{"formula": "monoclinic As2Se3", "case": "oxygen incorporated on the selenium sublattice, crystallographic site 4e at (0.13, 0.62, 0.6), synthesis conditions most favoring the defect", "xc": "r²SCAN+rVV10 with HSE06 band edges", "ΔEf(q = 0) with the Fermi energy at the VBM [eV]": 0.37, "ΔEf(q = -2) with the Fermi energy at the VBM [eV]": 4.70}
{"formula": "tetragonal N4 Nb1 Ti4", "sg": "No. 87", "case": "spin-orbit: if heavy", "xc": "r²SCAN with the coupling to phonons", "Sommerfeld coefficient γ (r2SCAN, SOC-corrected where applicable) [mJ/(mol K²)]": 13.27}
{"formula": "orthorhombic Ag7 Ga2 Mg1 Sn2", "sg": "No. 65", "xc": "DFT-r2SCAN", "N_4d(EF) of Ag in states/(eV·Ag atom)": 0.049, "N_4s(EF) of Ga in states/(eV·Ga atom)": 0.13, "N_4p(EF) of Ga in states/(eV·Ga atom)": 0.38, "N_5s(EF) of Sn in states/(eV·Sn atom)": 0.081, "N_5p(EF) of Sn in states/(eV·Sn atom)": 0.50}
{"formula": "Zn3BeS4", "sg": "I-42m", "xc": "r²SCANh", "calculated Eg [eV]": 4.0}
{"formula": "LaInF6", "sg": "R-3", "xc": "DFT-PBEsol", "frequency of the lowest Γ-point optical mode (negative values denote imaginary frequencies) [1/cm]": 26.96, "ε∞ (isotropic average)": 2.083, "directionally averaged long-wavelength refractive index": 1.443, "birefringence Δn (ne − no)": 0.001}
{"formula": "monoclinic As2 Li2 Mn1 O7", "sg": "No. 15", "xc": "PBE+U", "cell volume per atom [Å3/atom]": 15}
{"formula": "amorphous Si43Al39Sr18 oxide", "xc": "DFT-r2SCAN", "remark": "a learned potential made the glass", "ε(0)": 6.75}
{"formula": "AuGeTe", "sg": "Pca21", "xc": "DFT-r2SCAN", "remark": "metallic, and in good metals electrons carry most of the heat", "bulk/shear modulus ratio": 3.04, "speed of sound (longitudinal) [km/s]": 3.43, "transverse sound velocity [km/s]": 1.64, "average speed of sound [km/s]": 1.84, "Debye temperature (ΘD) [K]": 192, "minimum lattice thermal conductivity [W/m-K]": 0.45}
{"formula": "tetragonal Li2 Mg1 Se4 Si1", "sg": "No. 121", "xc": "PET-OMAD-S (machine-learned potential)", "frequency of the lowest Γ-point optical mode (negative values denote imaginary frequencies) [1/cm]": 66.73}
{"formula": "ScMgAu2Si2", "sg": "P-6m2", "xc": "DFT-r2SCAN", "N_3d(EF) of Sc in states/(eV·Sc atom)": 0.54, "N_5d(EF) of Au in states/(eV·Au atom)": 0.061, "N_3p(EF) of Si in states/(eV·Si atom)": 0.28}
{"formula": "triclinic Bi6 O20 Sr1 V4", "sg": "No. 2", "xc": "DFT-r2SCAN", "stiffness coefficient c11 [GPa]": 112, "stiffness coefficient c12 [GPa]": 13.9, "stiffness coefficient c13 [GPa]": 35.5, "stiffness coefficient c22 [GPa]": 104, "stiffness coefficient c23 [GPa]": 40.1, "stiffness coefficient c33 [GPa]": 72.9}
{"formula": "GaSb-I", "case": "tellurium–zinc defect pair (Te_Sb–Zn_Ga)", "xc": "DFT-HSE06", "remark": "shallow levels aren't counted", "only thermodynamically stable charge state [e]": 0}